DFT results

| crystal | symmetry | case | method | remark | result | expt. |
|---|---|---|---|---|---|---|
| VFe3As4 | Pm | - | r²SCAN | - | electrons per atom (filled shells, V 3d) 4.0; band centre from the Fermi level (filled shells, V 3d) -2.01 eV; electrons per atom (filled shells, Fe 3d) 6.8; band centre from the Fermi level (filled shells, Fe 3d) -2.58 eV; electrons per atom (filled shells, As 4s) 1.7; band centre from the Fermi level (filled shells, As 4s) -11.88 eV | - |
| Sr2HoReO6 | Fm-3m | - | r²SCAN | 4f levels left out | states at Fermi level with spin-orbit coupling 0.26 per eV per atom | - |
| Sc2Zr5O13 | R3 | - | r²SCAN | - | energy above hull 38 meV/atom; cohesive energy 7.40 eV/atom; density 5.45 g/cm³ | Sc2Zr5O13 (R-3): density 5420 kg/m³ |
| CuMgCrTe3 | P3m1 | - | r2SCAN+rVV10 | the magnetic order is undecided | net moment 0.51 μB per atom | - |
| 1H-CaAlSi | P-6m2 | (10-10) surface, ending in Al over Si | r²SCAN | - | work function 4.45 eV | - |
| Ti5Rh | P4/mmm | - | r²SCAN | - | shear modulus 56.9 GPa; Young's modulus 149 GPa; Poisson ratio 0.31; density 5.77 g/cm³; hydrostatic bulk modulus 128 GPa; universal anisotropy index 0.83 | - |
| CsRbBe2As2 | Cm | - | HSE | - | theoretical band gap 2.24 eV | - |
| L-Mg2NF | - | O(F) defect | r2SCAN with HSE06 band edges | further charges may be stable | unpaired electrons (charge 0) 1; unpaired electrons (charge -1) 0.00 | - |
| film of IrO2(110) on InGaSb2(001) [zincblende (100)] | - | - | r2SCAN+rVV10 | - | shortest distance across 1.88 Å; interface dipole 1.44 eV | - |
| CsMg2Cd2P3 | R-3m | - | HSE | - | theoretical smallest direct gap 1.383 eV | - |
| Ni2PdAl2 | P4/mbm | - | r²SCAN | - | mean Bader charge (Ni) -1.63 e; mean Bader charge (Pd) -0.59 e; mean Bader charge (Al) 1.92 e | - |
| Gd2Ti2O5Te2 | I4/mmm | - | r2SCAN+rVV10 | - | quadrupole coupling size (Ti) 15.5 MHz; highest NQR line (Ti) 3.33 MHz; field gradient Vzz (Te) 8.98 ×10²¹ V/m²; field gradient's asymmetry (Te) 0.00 | - |
| Ba2SeTe | P4/mmm | - | revPBE0 | - | theoretical band gap 3.27 eV | - |
| UTeF | P-6m2 | - | r²SCAN | - | spin polarisation of current 77 % | - |
| Ca4MgSn3 | I4/mcm | - | r²SCAN | - | resistivity times mean free path along worst axis 33.8 ×10⁻¹⁶ Ω m² | - |
| CsMn2SnBr8 | P-3 | - | r2SCAN+U+rVV10 | - | mean electron mass 0.39 electron masses | - |
| Nb4GeC3 | P63/mmc | - | r²SCAN | - | unscreened plasma energy of free electrons 4.18 eV; least unscreened plasma energy over polarisations 3.75 eV; lowest plasmon 22.53 eV; plasmonic quality −ε1/ε2 at 633 nm 0.09; sunlight absorbed by an opaque piece 39 %; daylight through a 10 nm film 18 % | - |
| Ru3Sn7 | Im-3m | Bi(Sn) defect (7-fold site), substituted fraction x = 1/28 | r²SCAN | - | theoretical gap between filled and empty levels 0.000 eV | - |
| c-Si | - | Zn(i) defect, Δμ at the growth limit of lowest defect ΔHf | r2SCAN with HSE06 band edges | further charges may be stable | formation energy with Fermi level at valence band top (charge +1) 1.85 eV; formation energy with Fermi level at valence band top (charge 0) 2.72 eV | - |
| Li3TaS3Te | R3m | - | r²SCAN | without LO-TO splitting | top optical phonon 454 cm⁻¹ | - |
| Ta3Nb3Ir2 | Pmm2 | - | r²SCAN | - | volume 17.0 Å³ per atom | - |
| Na3OsO4 | P2/c | - | r²SCAN | - | electron density of states mass 13 m_e; effective density of conduction states at 300 K 1.1e+21 per cm³; distance to the next conduction band of its spin 0.00 eV; hole mass 7.1 m_e; hole density of states mass 16 m_e; effective density of valence states at 300 K 1.6e+21 per cm³ | - |
| Ca2Pd4CuAs3 | P-4m2 | - | r²SCAN | - | electrons per atom (filled shells, As 4p) 3.9; band centre from the Fermi level (filled shells, As 4p) -3.79 eV | - |
| GdOs3O9 | P21/m | - | r²SCAN | - | net moment 0.00 μB per atom | - |